First-principles data

hercynite (ferrous aluminate) was studied in r2SCAN, where its total magnetic moment equals 0.00 μB/formula unit.
Within r2SCAN+D4, ScH2(BH4) (Ibam) is found to have a total magnetic moment of 0.00 μB/formula unit.
Ti6TlBi (Pm-3, #200) was studied in r2SCAN, where its total magnetic moment equals 6.70 μB/formula unit.
europium(II) metaborate (R-3, #148) was studied in r2SCAN (remark: the magnetic order is undecided), where its total magnetic moment equals 7.0 μB/formula unit.